Calculated properties

According to r2SCAN+rVV10, K2CeI6 [R-3, #148] has a calculated direct gap Eg^dir of 1.11 eV and a calculated Eg (with SOC) of 0.94 eV.
According to revPBE+D3, SrBi2O6 [P-31m, #162] has a calculated direct gap Eg^dir of 1.56 eV.
At the hybrid DFT (HSE06) level, TlAgSeCl6 [P312, #149] shows a calculated direct gap Eg^dir of 2.87 eV, a calculated Eg (with SOC) of 2.45 eV and a calculated smallest direct gap including spin–orbit coupling (SOC) of 2.72 eV.
At the hybrid DFT (HSE06) level, Al2P4S13 [P-1] shows a calculated direct gap Eg^dir of 3.42 eV and a calculated Eg (with SOC) of 3.40 eV.
At the hybrid DFT (HSE06) level, MoSbO5 [P21/c] shows a calculated direct gap Eg^dir of 2.43 eV.
According to hybrid DFT (HSE06), Na3PO3S [R3c, #161] has a calculated direct gap Eg^dir of 5.47 eV and a calculated Eg (with SOC) of 5.44 eV.
According to hybrid DFT (HSE06), Y3In5O12 [Ia-3d, #230] has a calculated direct gap Eg^dir of 3.46 eV and a calculated Eg (with SOC) of 3.46 eV.
According to r2SCAN+U, Ba6Mn5O15 [R32] has a calculated direct gap Eg^dir of 1.81 eV.
At the hybrid DFT (HSE06) level, CrSnRuO6 [P42nm, #102] shows a calculated direct gap Eg^dir of 1.24 eV.
According to hybrid DFT (HSE06), Sr2CdRuO6 [C2/m, #12] has a calculated direct gap Eg^dir of 0.80 eV.
At the hybrid DFT (HSE06) level, La3BiO6 [Cmc21, #36] shows a calculated direct gap Eg^dir of 3.09 eV and a calculated Eg (with SOC) of 2.87 eV.
At the hybrid DFT (HSE06) level, Zr2FeNiSb2 [I-42d, #122] shows a calculated direct gap Eg^dir of 1.54 eV, a calculated Eg (with SOC) of 0.91 eV and a calculated smallest direct gap including spin–orbit coupling (SOC) of 1.53 eV.
At the hybrid DFT (HSE06) level, anticotunnite Cs2Se shows a calculated direct gap Eg^dir of 2.93 eV and a calculated Eg (with SOC) of 2.87 eV.
According to r2SCANh, CuGa3As2Se2 [P-4m2, #115] has a calculated direct gap Eg^dir of 0.93 eV, a calculated Eg (with SOC) of 0.87 eV, a ρ_calc of 5.43 g/cm3 and an energy above the lowest-energy combination of other phases of 10 meV/atom.
According to r2SCAN+rVV10, C9H20Cl2O4Ti [P-1, #2] has a calculated direct gap Eg^dir of 2.97 eV.
According to hybrid DFT (HSE06), K5AmO6 [C2/m, #12] has a calculated direct gap Eg^dir of 2.12 eV.
According to hybrid DFT (HSE06), Na5Ti2Si2O9(PO4) [P-1, #2] has a calculated direct gap Eg^dir of 4.43 eV and a calculated Eg (with SOC) of 4.39 eV.
At the hybrid DFT (HSE06) level, Yb2SbI [R-3m, #166] shows a calculated direct gap Eg^dir of 1.32 eV, a calculated Eg (with SOC) of 0.63 eV and a calculated smallest direct gap including spin–orbit coupling (SOC) of 0.91 eV.
At the r2SCAN+rVV10 level, C12H14N2O3S [P-1, #2] shows a calculated direct gap Eg^dir of 2.48 eV.
At the hybrid DFT (HSE06) level, C4H8Cl2GeO2 [C2/c, #15] shows a calculated direct gap Eg^dir of 5.47 eV and a calculated Eg (with SOC) of 5.21 eV.
In experiments on BiOCl (P4/nmm), the smallest direct gap is 3.5 eV (298 K, optical absorption). According to QSGW, matlockite-type BiOCl (structure relaxed with r2SCAN+rVV10) has a calculated direct gap Eg^dir of 5.23 eV.
According to hybrid DFT (HSE06), AgPtSbO6 [P-31c, #163] has a calculated direct gap Eg^dir of 0.61 eV.
At the hybrid DFT (HSE06) level, MgZnBe2Te4 [P21, #4] shows a calculated direct gap Eg^dir of 2.80 eV.
At the hybrid DFT (HSE06) level, Hg2SnS4 [I-42m, #121] shows a calculated direct gap Eg^dir of 1.70 eV.
According to DFT (r2SCAN), NaBa3NbO6 [R-3c] has a calculated direct gap Eg^dir of 3.63 eV.
According to r2SCAN+rVV10, Tl2TaBr4Cl2 [C2/m] has a calculated direct gap Eg^dir of 0.70 eV and a calculated Eg (with SOC) of 0.59 eV.
At the hybrid DFT (HSE06) level, NaErS2 [I41/amd, #141] (remark: 4f levels left out) shows a calculated direct gap Eg^dir of 3.00 eV.
At the hybrid DFT (HSE06) level, Tl2AuCl4 [P4/mmm, #123] shows a calculated direct gap Eg^dir of 1.79 eV and a calculated Eg (with SOC) of 1.73 eV.
At the hybrid DFT (HSE06) level, CaCr2O7 [P21, #4] shows a calculated direct gap Eg^dir of 3.73 eV and a calculated Eg (with SOC) of 3.72 eV.
According to hybrid DFT (HSE06), Ca16Zr9Ta7O41N7 [P1, #1] has a calculated direct gap Eg^dir of 3.50 eV.
At the hybrid DFT (HSE06) level, CdFe2Br8 [C2/m, #12] shows a calculated direct gap Eg^dir of 2.78 eV.
According to r2SCAN+U, Ca3Ge3Mo2O12 [Ia-3d, #230] has a calculated direct gap Eg^dir of 2.68 eV.